First-principles data

We ran PET-OMat-S (machine-learned potential) on Hg2PBr (#160) and found that its unit cell volume (hexagonal axes, 12 atoms) is 379.1 Å³.
When W4S3Se4Te (P3m1) is calculated with r2SCAN+D3(BJ), the unit cell volume is 241.0 Å³ and the number of formula units Z is 1.
We ran PET-OMAD-S (machine-learned potential) on SrYSb (#139) and found that its unit cell volume is 382.7 Å³ and its number of formula units Z is 4.
When Na2FeN2 (#72) is calculated with r2SCAN, the unit cell volume (Z = 4) is 258.4 Å³.
We ran PBE on InAlPAs (#156) and found that its unit cell volume (4 atoms) is 99.50 Å³.
We ran r2SCAN on RbV2O6H (#15) and found that its unit cell volume is 720.4 Å³ and its number of atoms in the cell is 40.
We ran r2SCAN+D3(BJ) on C20H12Cl2N4O4 (#9) and found that its unit cell volume is 1747 Å³ and its number of atoms in the cell is 168.
We ran r2SCAN on Mn4Ni4GeSi3 (#6) and found that its unit cell volume is 147.0 Å³ and its number of atoms in the cell is 12.
When InAlPSb (Pmc21) is calculated with PET-OMat-S (machine-learned potential), the unit cell volume (8 atoms) is 223.0 Å³.
When In4GaAsSb4 (Imm2) is calculated with SOGGA, the unit cell volume is 634.8 Å³ and the number of formula units Z is 2.
When Th2Pd (#140) is calculated with MACE-MPA-0 (machine-learned potential), the unit cell volume (12 atoms) is 318.2 Å³.
We ran PBE on SiSb2O7 (P63/m) and found that its unit cell volume (Z = 2) is 303.3 Å³.
We ran r2SCAN on MgSe2 (#58) and found that its unit cell volume is 138.7 Å³, its number of atoms in the cell is 6 and its volume per atom is 23.12 Å³.
When GeSi5P4N4 (#6) is calculated with PBE, the unit cell volume is 218.8 Å³, the number of atoms in the cell is 14 and the volume per atom is 15.63 Å³.
When layered hexagonal ScN is calculated with SevenNet-l3i5 (machine-learned potential), the unit cell volume is 54.42 Å³, the number of formula units Z is 2 and the volume per atom is 13.61 Å³.
When Ir2Pt (Immm) is calculated with r2SCAN+SOC, the unit cell volume is 87.41 Å³ and the number of formula units Z is 2.
When Co8NiAg (P3m1) is calculated with SevenNet-0 (machine-learned potential), the unit cell volume (Z = 1) is 117.7 Å³.
When Cd2Sn2SbAs3 (#5) is calculated with r2SCAN+rVV10, the unit cell volume (16 atoms) is 471.7 Å³.
When Ta2Nb2CN3 (P3m1) is calculated with PBE, the unit cell volume (8 atoms) is 88.67 Å³.
We ran r2SCAN+rVV10 on Ni2AgCuIn8 (#89) and found that its unit cell volume is 231.2 Å³, its number of formula units Z is 1 and its volume per atom is 19.27 Å³.
When TiNb2N3 (#187) is calculated with SevenNet-0 (machine-learned potential), the unit cell volume is 64.59 Å³ and the number of formula units Z is 1.
When NaAgTa2N4 (#82) is calculated with HSE12s, the unit cell volume is 242.4 Å³, the number of atoms in the cell is 16 and the volume per atom is 15.15 Å³.
We ran PBEsol on Sr2HfPbO6 (#87) and found that its unit cell volume (Z = 2) is 279.9 Å³.
We ran r2SCAN on LiAsTe2 (Cc) and found that its unit cell volume (Z = 4) is 446.1 Å³.